DFT results

Task: estimate the DFT-r2SCAN result for CeLa$_2$O$_{10}$Ti$_2$Y (No. 31) (remark: the magnetic order is undecided).
Answer: magnetic moment per formula unit 1.00 μB

Q: What does r²SCAN+rVV10 give for AsSU (No. 129) (remark: the magnetic order is undecided)?
A: The magnetic moment per formula unit is 2.68 μB.

Task: estimate the DFT-r2SCAN result for HfPZr$_2$ (No. 86).
Answer: magnetic moment per formula unit 0.00 μB

Q: What does DFT-r2SCAN give for UTaN3 (Pnma)?
A: The magnetic moment per formula unit is 0.00 μB.

Task: estimate the DFT-r2SCAN result for AlGaN$_2$ (No. 156).
Answer: magnetic moment per formula unit 0.00 μB

Q: What does PBEsol+SOC give for AlCo$_2$Ni (No. 119)?
A: The magnetic moment per formula unit is 2.58 μB.

Q: What does DFT-r2SCAN give for B$_2$CuO$_6$Yb$_2$ (No. 12)?
A: The magnetic moment per formula unit is 1.00 μB.

Q: What does DFT-r2SCAN give for BeHO$_5$SiY (No. 14)?
A: The magnetic moment per formula unit is 0.00 μB.

Q: What does r²SCAN+rVV10 give for Cd$_2$CuInS$_4$ (No. 82)?
A: The magnetic moment per formula unit is 0.00 μB.

Task: estimate the vdW-DF3-opt2 result for NaCrSi2O6 (C2/c) (remark: in its own antiferromagnetic order).
Answer: magnetic moment per formula unit 0.00 μB

Task: estimate the rev-vdW-DF2 result for MoS$_2$SeTeTi (No. 164).
Answer: magnetic moment per formula unit 0.00 μB

Q: What does DFT-r2SCAN give for Cd$_2$CuMg$_3$Sr$_3$ (No. 189)?
A: The magnetic moment per formula unit is 0.00 μB.

Q: What does DFT-r2SCAN give for cadmium sulphide (No. 194)?
A: The magnetic moment per formula unit is 0.00 μB.

Task: estimate the DFT-r2SCAN result for Be$_3$O$_4$Pb (No. 40).
Answer: magnetic moment per formula unit 0.00 μB

Task: estimate the DFT-PBEsol result for NdIrInGa4 (P4/mmm) (remark: another spin order may be lower).
Answer: magnetic moment per formula unit 3.30 μB

Q: What does DFT-r2SCAN give for CaIrNa$_2$O$_4$ (No. 10)?
A: The magnetic moment per formula unit is 0.00 μB.